First-principles data

Calculations on spinel ZnGa2O4 in Fd-3m with r2SCAN meta-GGA yield a −ΔE_rxn with solid Ni of 0.00 eV per Ni atom and a first-stage gravimetric Ni uptake capacity of 0.0 %.